{"compound": "I2O2Sr2Zn", "space_group": "I4/mmm", "method": "r²SCAN+rVV10", "unit-cell volume [Å³]": 325.8, "number of atoms in the cell": 14}
{"compound": "CuLaO6Ti2", "space_group": "P4/mmm", "method": "PBEsol", "conventional cell volume [Å³]": 114.9, "number of atoms in the cell": 10, "volume per atom [Å³]": 11.49}
{"compound": "MoW", "space_group": "Amm2", "method": "EAM (force field)", "volume of the unit cell (12 atoms) [Å³]": 190.4}
{"compound": "C2PSc2", "space_group": "I4/mmm", "method": "r²SCAN", "unit-cell volume [Å³]": 127.2, "number of atoms in the cell": 10}
{"compound": "Br6K2Ta", "space_group": "Fm-3m", "method": "HSE06", "unit cell volume [Å³]": 1188, "number of formula units Z": 4}
{"compound": "BCoCr", "space_group": "Pnma", "method": "r²SCAN", "unit cell volume (Z = 4) [Å³]": 110.5}
{"compound": "Y2ZnAuAl4", "space_group": "Pm", "method": "r²SCAN", "unit cell volume (8 atoms) [Å³]": 153.3}
{"compound": "IrO3F", "space_group": "Imma", "method": "r²SCAN+rVV10", "cell volume (Z = 8) [Å³]": 519.2}
{"compound": "Sc6Cr8Rh7Ga8", "space_group": "Fm-3m", "method": "PBE", "volume of the unit cell [Å³]": 1843, "number of atoms in the cell": 116}
{"compound": "As3GaIn5Sb3", "space_group": "Cm", "method": "TPSS", "unit cell volume [Å³]": 753.1, "number of atoms in the cell": 24}
{"compound": "PtRh5Se8", "space_group": "F-43m", "method": "r²SCAN", "cell volume [Å³]": 1105, "number of formula units Z": 4}
{"compound": "Al7As2P2Sb3", "space_group": "I-4m2", "method": "SCAN+rVV10", "unit-cell volume [Å³]": 688.6, "number of formula units Z": 2}
{"compound": "Al2Fe4Ni5Sc", "space_group": "P4/mmm", "method": "PBE", "volume of the conventional unit cell (Z = 1) [Å³]": 146.6}
{"compound": "Cu5NiPt4", "space_group": "C2/m", "method": "PBEsol", "cell volume [Å³]": 256.9, "number of atoms in the cell": 20}
{"compound": "NiPd3", "space_group": "Pmm2", "method": "r²SCAN", "unit cell volume [Å³]": 56.80, "number of atoms in the cell": 4}
{"compound": "LiSc2O3", "space_group": "I41/amd", "method": "r²SCAN", "volume of the conventional unit cell (Z = 8) [Å³]": 488.2}
{"compound": "BiO4Ta", "space_group": "C2/c", "method": "SevenNet-0 (machine-learned potential)", "unit-cell volume [Å³]": 324.8, "number of formula units Z": 4}
{"compound": "baddeleyite (O2Zr)", "method": "rigid-ion Morse (force field)", "cell volume V (Z = 4) [Å³]": 141.6}
{"compound": "B3Ba5BrO9", "space_group": "P6_3/m", "method": "r²SCAN", "conventional cell volume [Å³]": 660.2, "number of formula units Z": 2}
{"compound": "AsIn4Sb3", "space_group": "Amm2", "method": "optB86b-vdW", "unit cell volume (16 atoms) [Å³]": 541.8}
{"compound": "AlPt2", "space_group": "Fm-3m", "method": "r²SCAN", "unit-cell volume [Å³]": 193.6, "number of atoms in the cell": 12, "volume per atom [Å³]": 16.13}
{"compound": "As2OSiTi", "space_group": "Cm", "method": "SevenNet-0 (machine-learned potential)", "remark": "doubtful: it relaxed to a cell whose proportions differ from the given one's by over 8%", "unit cell volume [Å³]": 180.1, "number of formula units Z": 2}
{"compound": "NaSe2Ti", "space_group": "R-3m", "method": "PBEsol", "cell volume (hexagonal axes, 12 atoms) [Å³]": 243.8}
{"compound": "Pd3Si", "space_group": "Pnma", "method": "r²SCAN", "unit cell volume [Å³]": 232.2, "number of atoms in the cell": 16}